{"compound": "tetragonal ordered Pt3Si0.25Ge0.75", "space_group": "P-42m, No. 111", "method": "MS-B86bl", "remark": "doubtful: it includes the strain energy of another functional's geometry", "ΔH_mix relative to Pt3Ge (I4/mcm) and Pt3Si (I4/mcm) [meV per atom]": 3.016}